First-principles data

r2SCAN gives orthorhombic Ti2VIr3 in Pmmm a mean Bader basin volume (Ti) of 9.0 Å³, a mean Bader basin volume (V) of 9.0 Å³ and a mean Bader basin volume (Ir) of 20.1 Å³.
r2SCAN+rVV10 gives orthorhombic C8H6Br2I3S6 in Cmcm a mean Bader basin volume (C) of 10.1 Å³, a mean Bader basin volume (H) of 6.7 Å³, a mean Bader basin volume (S) of 24.0 Å³, a mean Bader basin volume (I) of 47.2 Å³ and a mean Bader basin volume (Br) of 31.8 Å³.
r2SCAN gives tetragonal La2Ni4PdGa3 in P-4m2 a mean Bader basin volume (La) of 21.0 Å³, a mean Bader basin volume (Ni) of 15.6 Å³, a mean Bader basin volume (Pd) of 19.5 Å³ and a mean Bader basin volume (Ga) of 16.3 Å³.
r2SCAN predicts that monoclinic AgCr5S8 in P2_1/m has a mean Bader basin volume (Ag) of 23.8 Å³, a mean Bader basin volume (Cr) of 9.5 Å³ and a mean Bader basin volume (S) of 23.0 Å³.
r2SCAN predicts that monoclinic Na4CdGe2Se6 in C2 has a mean Bader basin volume (Na) of 10.0 Å³, a mean Bader basin volume (Cd) of 18.7 Å³, a mean Bader basin volume (Ge) of 16.3 Å³ and a mean Bader basin volume (Se) of 38.4 Å³.
r2SCAN+rVV10 gives Rb3Ag2PbCl9 in P-3m1 a mean Bader basin volume (Rb) of 30.0 Å³, a mean Bader basin volume (Ag) of 16.1 Å³, a mean Bader basin volume (Pb) of 19.5 Å³ and a mean Bader basin volume (Cl) of 31.2 Å³.
r2SCAN predicts that Mn4ZnSiC2 in P-6m2 has a mean Bader basin volume (Mn) of 9.6 Å³, a mean Bader basin volume (Zn) of 15.5 Å³, a mean Bader basin volume (Si) of 15.2 Å³ and a mean Bader basin volume (C) of 9.1 Å³.
r2SCAN gives tetragonal Ca2Pd3ZnAs4 in P-4m2 a mean Bader basin volume (Ca) of 14.2 Å³, a mean Bader basin volume (Pd) of 20.6 Å³, a mean Bader basin volume (Zn) of 14.4 Å³ and a mean Bader basin volume (As) of 21.8 Å³.
r2SCAN gives rhombohedral LiNpNSe in R-3m a mean Bader basin volume (Li) of 3.4 Å³, a mean Bader basin volume (Np) of 18.3 Å³, a mean Bader basin volume (N) of 13.8 Å³ and a mean Bader basin volume (Se) of 34.0 Å³.
r2SCAN gives monoclinic Nb3V2W2 in C2/m a mean Bader basin volume (Nb) of 16.4 Å³, a mean Bader basin volume (V) of 12.3 Å³ and a mean Bader basin volume (W) of 19.3 Å³.
r2SCAN predicts that tetragonal BaAgAu2Sn in I-4m2 has a mean Bader basin volume (Ba) of 26.5 Å³, a mean Bader basin volume (Ag) of 21.4 Å³, a mean Bader basin volume (Au) of 27.1 Å³ and a mean Bader basin volume (Sn) of 24.3 Å³.
r2SCAN predicts that cubic VMnRuRh in F-43m has a mean Bader basin volume (V) of 9.4 Å³, a mean Bader basin volume (Mn) of 10.2 Å³, a mean Bader basin volume (Ru) of 17.5 Å³ and a mean Bader basin volume (Rh) of 17.4 Å³.
r2SCAN gives trigonal RbKPbF6 in P-31c a mean Bader basin volume (Rb) of 27.7 Å³, a mean Bader basin volume (K) of 20.2 Å³, a mean Bader basin volume (Pb) of 13.1 Å³ and a mean Bader basin volume (F) of 18.7 Å³.
r2SCAN predicts that USn3 in Pm-3m has a mean Bader basin volume (U) of 23.1 Å³ and a mean Bader basin volume (Sn) of 26.3 Å³.
r2SCAN+rVV10 gives orthorhombic Sn5Sb4Te in Immm a mean Bader basin volume (Sn) of 25.4 Å³, a mean Bader basin volume (Sb) of 31.8 Å³ and a mean Bader basin volume (Te) of 34.5 Å³.
r2SCAN+rVV10 gives monoclinic K3IrCl6 in P2_1/c a mean Bader basin volume (K) of 20.8 Å³, a mean Bader basin volume (Ir) of 14.9 Å³ and a mean Bader basin volume (Cl) of 29.7 Å³.
r2SCAN gives SnW2O8 in P2/c a mean Bader basin volume (Sn) of 9.8 Å³, a mean Bader basin volume (W) of 9.1 Å³ and a mean Bader basin volume (O) of 13.4 Å³.
r2SCAN gives cubic AgIn2 in Fm-3m a mean Bader basin volume (Ag) of 22.6 Å³ and a mean Bader basin volume (In) of 24.9 Å³.
r2SCAN gives orthorhombic Ca2Ag5Al4 in Fmmm a mean Bader basin volume (Ca) of 15.4 Å³, a mean Bader basin volume (Ag) of 27.3 Å³ and a mean Bader basin volume (Al) of 15.3 Å³.
r2SCAN+U gives Mn2CrSbO6 in P21/c a mean Bader basin volume (Mn) of 9.8 Å³, a mean Bader basin volume (Cr) of 7.7 Å³, a mean Bader basin volume (Sb) of 8.7 Å³ and a mean Bader basin volume (O) of 11.7 Å³.
r2SCAN gives Y2Ru2Ge in C2/c a mean Bader basin volume (Y) of 15.8 Å³, a mean Bader basin volume (Ru) of 23.9 Å³ and a mean Bader basin volume (Ge) of 21.0 Å³.
r2SCAN gives triclinic Bi2O3(SeO4) in P1 a mean Bader basin volume (Bi) of 17.5 Å³, a mean Bader basin volume (Se) of 8.2 Å³ and a mean Bader basin volume (O) of 14.6 Å³.
r2SCAN gives cubic HfFe4Sn in F-43m a mean Bader basin volume (Hf) of 14.2 Å³, a mean Bader basin volume (Fe) of 13.4 Å³ and a mean Bader basin volume (Sn) of 20.2 Å³.
r2SCAN gives CaPd3Sn2 in Pnma a mean Bader basin volume (Ca) of 13.4 Å³, a mean Bader basin volume (Pd) of 20.8 Å³ and a mean Bader basin volume (Sn) of 20.7 Å³.